DFT-r2SCAN predicts that SrLa3Y3HfO12 (space group P1, #1) has a cell volume (Z = 1) of 297.8 Å³.
rigid-ion Morse (force field) predicts that tetragonal SrSnO3 has a cell volume (20 atoms) of 267.6 Å³ and a volume per atom of 13.38 Å³.
EAM (force field) gives MgZr (space group P4/nmm, #129) a cell volume (4 atoms) of 89.00 Å³.
DFT-PBEsol predicts that hexagonal GeO2 has a cell volume (9 atoms) of 122.7 Å³.
DFT-HSE06 predicts that Ti2GeO (space group R-3m) has a cell volume (hexagonal axes, Z = 3) of 150.4 Å³.
DFT-r2SCAN gives Co2RhPt3 (space group Cmmm) a cell volume (Z = 4) of 332.2 Å³.
PET-OMat-S (machine-learned potential) predicts that Mn4FeAl5 (space group P4/mmm, #123) (remark: doubtful: it relaxed to a cell whose proportions differ from the given one's by over 8%) has a cell volume (10 atoms) of 130.2 Å³.
r2SCAN+U gives NaV2O4 (space group Pmmn, #59) a cell volume (28 atoms) of 333.5 Å³.